Calculated properties

r2SCAN+rVV10 gives tetragonal Cs2PbHgTe4 in I-42m a conventional cell volume of 626.1 Å³, a number of atoms in the cell of 16 and a volume per atom of 39.13 Å³.